SrSn (Pnma) / r2SCAN / hull distance 16 meV atom⁻¹ / E_coh 3.31 eV per atom / Fermi-level density of states 0.31 per eV per atom / γ_band 1.48 mJ/(mol K²) / volumetric mass density 4.92 g/cm³ / ΔHf (incl. SOC) -0.780 eV per atom [experiment: SrSn (CrB type, Cmcm): density = 5.02 g/cm³ (X-ray diffraction)]
AlCo₄Mn₂Ge (R3̄m, no. 166) / r2SCAN / hull distance 0.0 meV atom⁻¹ / E_coh 4.43 eV per atom / Fermi-level density of states 0.41 per eV per atom / γ_band 7.68 mJ/(mol K²) / volumetric mass density 8.10 g/cm³
SnGaSr₂As (P2₁/m, no. 11) / r2SCAN+rVV10 / hull distance 49 meV atom⁻¹ / E_coh 3.58 eV per atom / Fermi-level density of states 0.03 per eV per atom / γ_band 0.40 mJ/(mol K²) / volumetric mass density 4.67 g/cm³ / ΔHf (incl. SOC) -0.896 eV per atom
In₂AuBa₂ (C2/m, no. 12) / r2SCAN / hull distance 86 meV atom⁻¹ / E_coh 3.08 eV per atom / Fermi-level density of states 0.75 per eV per atom / γ_band 8.90 mJ/(mol K²) / volumetric mass density 6.80 g/cm³ / ΔHf (incl. SOC) -0.631 eV per atom